Simulation summary

TiIn3 [I4/mmm] / PBEsol / unit cell volume: 164.1 Å³ / number of formula units Z: 2
Li6PtTe2 [Fm-3m] / PBE / unit cell volume (36 atoms): 716.4 Å³
ReTe2 [No. 205] / PET-OMat-S (machine-learned potential) / unit cell volume (12 atoms): 282.2 Å³
Sc3Ir7B2 [No. 65] / r2SCAN / unit cell volume (24 atoms): 345.6 Å³
NiAs-type PtBi [No. 194] / SevenNet-l3i5 (machine-learned potential) / unit cell volume: 94.65 Å³ / number of formula units Z: 2 / volume per atom: 23.66 Å³
Zr2Al3Si2 [No. 12] / r2SCAN / unit cell volume (14 atoms): 233.7 Å³ / volume per atom: 16.69 Å³
rhombohedral BaTiO3 [R3m] / PBEsol+U (remark: doubtful) / unit cell volume (hexagonal axes): 191.4 Å³ / number of formula units Z: 3 / volume per atom: 12.76 Å³
Pa2CrSi2 [No. 15] / r2SCAN / unit cell volume: 391.0 Å³ / number of formula units Z: 4 / volume per atom: 19.55 Å³
Ca2ReAgH6 [Fm-3m] / r2SCAN / unit cell volume: 422.4 Å³ / number of formula units Z: 4
Ta5Rh [P4/mmm] / r²SCAN+rVV10 / unit cell volume (6 atoms): 102.6 Å³ / volume per atom: 17.10 Å³
K2BrI [No. 166] / r2SCAN / unit cell volume (hexagonal axes): 482.3 Å³ / number of formula units Z: 3 / volume per atom: 40.19 Å³
CaMn4Ga8 [No. 139] / r2SCAN / unit cell volume (26 atoms): 421.5 Å³
Rb2NaInO3 [Cmme] / HSE06 / unit cell volume (Z = 4): 546.8 Å³ / volume per atom: 19.53 Å³
Mn2FeGe [No. 216] / HSE12 (remark: doubtful) / unit cell volume: 248.1 Å³ / number of atoms in the cell: 16
CaIn2Si2 [No. 164] / optB88-vdW / unit cell volume (Z = 1): 123.2 Å³ / volume per atom: 24.64 Å³
MgHfAgTl [No. 216] / PBEsol / unit cell volume: 322.1 Å³ / number of formula units Z: 4
Cs2TeCl4Br2 [No. 139] / MS2 / unit cell volume (18 atoms): 617.0 Å³
Ga4Al2P3As3 [No. 8] / PBE / unit cell volume (Z = 2): 533.2 Å³ / volume per atom: 22.22 Å³
InCu7O4 [No. 10] / MACE-MPA-0 (machine-learned potential) / unit cell volume (12 atoms): 170.9 Å³ / volume per atom: 14.24 Å³
B2 MgAu / EAM (force field) / unit cell volume: 38.17 Å³ / number of atoms in the cell: 2
ZrMoN2 [No. 187] / r2SCAN / unit cell volume: 51.38 Å³ / number of atoms in the cell: 4
SnWO5 [P21] / r²SCAN+rVV10 / unit cell volume: 333.5 Å³ / number of formula units Z: 4
EuGa2Se4 [No. 70] / optB88-vdW / unit cell volume (224 atoms): 5940 Å³ / volume per atom: 26.52 Å³
NaTl2CuF8 [No. 2] / r2SCAN / unit cell volume: 165.4 Å³ / number of atoms in the cell: 12 / volume per atom: 13.78 Å³